DFT results

Within r²SCAN, Cr2GdSi2 in I4/mmm is found to have a reflectivity at 450 nm of 44 %, a reflectivity at 550 nm of 49 %, a reflectivity at 633 nm of 52 % and a reflectivity at 650 nm of 51 %. Within r²SCAN+rVV10, amorphous Si0.79P0.15Al0.06O2.045 (remark: a learned potential made the glass; the cells have voids; this method failed its lab check; its conductivities tend to be low) is found to have a κ_AF at 300 K of 0.899 W/m·K and a thermal diffusivity at 300 K of 0.529 mm²/s.